Computed values

* vanadium iron germanide (V2FeGe) in #40, (001) slab, V termination above Fe: r2SCAN work function 4.63 eV
* niobium oxide (Nb6O) in #12, (001) slab, half a plane of O termination above 2 Nb: r2SCAN work function 4.34 eV
* Ru2FeAl in Fm-3m, (111) surface, ending in half a plane of Ru over Al: r2SCAN work function 4.41 eV
* hafnium niobium carbide (HfNb3C4) in #164, (10-10) slab: PBEsol work function 3.51 eV
* TiMo5 intermetallic in #12, (010) slab: r2SCAN work function 4.54 eV
* LaRh3Si2 in P6/mmm, (10-10) surface, ending in Si over 2 Rh: r2SCAN work function 4.72 eV
* MnAu3 intermetallic in #221, (221) slab: r2SCAN work function 4.69 eV
* NiAs-type molybdenum mononitride (0001), half a plane of N termination above Mo: r2SCAN work function 5.74 eV; vs lab value: MoN (phase not stated): work function 5.33 eV (capacitor top electrode material)
* barium gallium oxide (Ba4GaO) in #63, (112) slab: r2SCAN work function 2.16 eV
* dysprosium nickel antimonide (DyNiSb2) in #129, (001) slab, 2 Sb termination above Dy: r2SCAN work function 5.15 eV
* ε-NiIn in P6/mmm, (10-10) surface, ending in NiIn over In: r2SCAN work function 4.39 eV
* MnCo3Al2 intermetallic in #164, (0001) slab, Al termination above Co: r2SCAN work function 4.36 eV
* Ni5SiSe2, sheet: optB86b-vdW work function 4.80 eV
* HfRh6Al5 intermetallic in #65, (010) slab, d_slab = 6.3 Å: SOGGA work function 4.82 eV
* tantalum iron silicide (Ta4Fe4Si7) in #139, (211) slab: r2SCAN work function 4.30 eV
* PtAuAgZn intermetallic in #99, (110) slab, d_slab = 6.1 Å: PBEsol work function 4.96 eV
* palladium germanide (Pd13Ge2) in #2, (023) slab, Pd13Ge2 termination above Pd13Ge2: r2SCAN work function 5.02 eV
* Sr2CaAu intermetallic in #62, (010) slab, d_slab = 20.6 Å: v2-sregTM work function 2.65 eV
* TaMn2 intermetallic in #194, (10-11) slab, TaMn termination above Mn: r2SCAN work function 4.25 eV
* Y11Ni4In9 intermetallic in #65, (010) slab, 2 Y termination above Y: r2SCAN work function 3.08 eV
* titanium oxide (Ti8O15) in #12, (10-2) slab: r2SCAN work function 4.28 eV
* titanium niobium oxide (Ti2NbO) in #65, (130) slab: r2SCAN work function 4.41 eV
* PaAu2Sn intermetallic in #225, (211) slab: PBEsol work function 3.97 eV
* RhAg8 in I4/mmm, (001) surface, 8.1 Å film: r2SCAN work function 4.38 eV
* cesium molybdenum arsenide (Cs2Mo3As3) in #187, (11-20) slab, 2 As termination above Cs: r²SCAN+rVV10 work function 3.13 eV
* CaTi2N3 in Immm, (010) surface, 10.3 Å film: MS-B86bl work function 2.52 eV
* lanthanum nickel silicide (La4NiSi3) in #25, (011) slab, 2 La termination above 2 Si: r2SCAN work function 2.38 eV
* ordered YGe0.25Si0.75 (001) in #25, Y termination above Si, Si, Y, Y and Si: r2SCAN work function 2.27 eV
* PtGaO2 in R-3m, (0001) surface, ending in Pt over O: r2SCAN work function 5.24 eV
* chromium heminitride (Cr2N) in #162, (0001) slab, N termination above 2 Cr: r2SCAN work function 5.09 eV; vs lab value: Cr2N (P-31m): work function 3.45 eV (film, 298 K, ion-plasma coating on steel, glow-discharge cleaned, contact potential difference)
* discandium carbide (Sc2C) in #164, (01-13) slab, Sc termination above C: r2SCAN work function 3.13 eV
* barium palladium sulfide (Ba5Pd4S) in #115, (001) slab: r2SCAN work function 2.06 eV